## Ba₃Se₄Y in Cmmm
r2SCAN+rVV10 results
formation enthalpy: -2.26 eV atom⁻¹

## Ge₇Ir₅ in I4mm
r²SCAN results
formation enthalpy: -0.27 eV atom⁻¹

## Ag₃In₂Zn in P4/mmm
HSE06 results
formation enthalpy: -0.02 eV atom⁻¹

## V2CrSi in Ama2
r²SCAN results
formation enthalpy: -0.44 eV atom⁻¹

## tetragonal Mn2B in I4/mcm
PBE0 results
formation enthalpy: 0.17 eV atom⁻¹
experiment: formation enthalpy -91.6 kJ/mol (tetragonal, 298 K)

## K₃ORb₃Te₂ in Fmm2
SevenNet-0 (machine-learned potential) results
formation enthalpy: -1.04 eV atom⁻¹

## Mo₅TaW₂ in P4/mmm
MS1 results
formation enthalpy: -0.08 eV atom⁻¹

## AlAsNi₄Pd in P4/mmm
r²SCAN results
formation enthalpy: -0.41 eV atom⁻¹

## Hg2SnSiAs4 in I-4
r²SCAN results
formation enthalpy: -0.04 eV atom⁻¹

## AcAl₃Pt in I4mm
r²SCAN results
formation enthalpy: -0.87 eV atom⁻¹

## W2Ti2Ge3Si5 in P4mm
vdW-DF3-opt1 results
formation enthalpy: -0.27 eV atom⁻¹

## AlAuNiZr in P3̄m1
SOGGA results
remark: doubtful: it includes the strain energy of another functional's geometry
formation enthalpy: -0.62 eV atom⁻¹